First-principles data

[DFT-PBEsol] Na3SiTe3 in C2/m: unit cell volume = 841.5 Å³, number of formula units Z = 4
[SevenNet-0 (machine-learned potential)] rhombohedral BFO in No. 167: unit cell volume (hexagonal axes, 30 atoms) = 366.9 Å³, volume per atom = 12.23 Å³
[SevenNet-0 (machine-learned potential)] hexagonal BaSrCo2O6 in No. 187: unit cell volume = 130.9 Å³, number of formula units Z = 1
[DFT-PBEsol] monoclinic Sr2AuZn in No. 11: unit cell volume = 233.7 Å³, number of formula units Z = 2, volume per atom = 29.22 Å³
[r²SCAN+rVV10] monoclinic PdRhTe4 in No. 14: unit cell volume (12 atoms) = 281.9 Å³, volume per atom = 23.49 Å³
[PET-OMat-S (machine-learned potential)] hexagonal Pt2Si3 in No. 194: unit cell volume (Z = 2) = 163.0 Å³
[hybrid DFT (HSE06)] monoclinic Ca3Hg2P4 in No. 12: unit cell volume = 401.1 Å³, number of formula units Z = 2
[DFT (r2SCAN)] hexagonal Ag3Sn in No. 194: unit cell volume = 151.1 Å³, number of atoms in the cell = 8